monoclinic (NO)(PF$_{6}$) (nitrosonium hexafluorophosphate) (Cc) was studied in the Bethe-Salpeter equation for an X-ray absorption spectrum (on r²SCAN's bands), where its cross-section at the first peak of the O K edge by the Bethe-Salpeter equation equals 10.23 Mb.